Calculated properties

GdTi₀.₇₅Mn₀.₂₅O₃ in Pnma, random-alloy phase | r2SCAN+U | mean sizes of spin moments in atomic spheres (Gd): 6.83 μB | mean sizes of spin moments in atomic spheres (Ti): 0.46 μB | mean sizes of spin moments in atomic spheres (Mn): 4.10 μB
SrRu0.5As1.5O6 in P-31m, random alloy | DFT (r2SCAN) | mean sizes of spin moments in atomic spheres (Ru): 1.51 μB
YV₀.₅Co₀.₅O₃ in Pnma, random-alloy phase | r2SCAN+U | mean sizes of spin moments in atomic spheres (Co): 1.35 μB | mean sizes of spin moments in atomic spheres (V): 1.15 μB
Gd0.125Bi0.875VO4 in I41/amd, random alloy | DFT (r2SCAN) | mean sizes of spin moments in atomic spheres (Gd): 6.88 μB
Ba₂Ir₀.₂₆₇Sn₀.₇₃₃O₄ in I4/mmm, random-alloy phase | DFT (r2SCAN) | mean sizes of spin moments in atomic spheres (Ir): 0.46 μB
Pb₀.₈₇₅Fe₀.₁₂₅S in Fm-3m, random-alloy phase | r2SCAN+rVV10 | mean sizes of spin moments in atomic spheres (Fe): 3.35 μB
Hf₀.₆₂₅Nb₀.₃₇₅O₂ in P2₁/c, random-alloy phase | DFT (r2SCAN) | mean sizes of spin moments in atomic spheres (Nb): 0.42 μB